r2SCAN meta-GGA run on monoclinic Na₆Sn₂Zn in No. 12 finished: vibrational entropy (50 K) = 69.3 J/(mol K), vibrational entropy (100 K) = 169.2 J/(mol K), vibrational entropy (200 K) = 305.1 J/(mol K), vibrational entropy (298 K) = 391.5 J/(mol K), vibrational entropy (600 K) = 545.4 J/(mol K), vibrational entropy (1000 K) = 659.7 J/(mol K)